Calculated properties

PbSn2Te3 (space group Immm) by r2SCAN → unit cell volume 398.4 Å³, number of atoms in the cell 12, volume per atom 33.20 Å³
BaTi8NbGa26AlO5 (space group I4mm) by r2SCAN → unit cell volume 1245 Å³, number of atoms in the cell 84
Sr2IrTaO6 (space group I4/m) by r2SCAN → unit cell volume 252.6 Å³, number of atoms in the cell 20
wurtzite cadmium telluride by PW91 → unit cell volume 144.1 Å³, number of atoms in the cell 4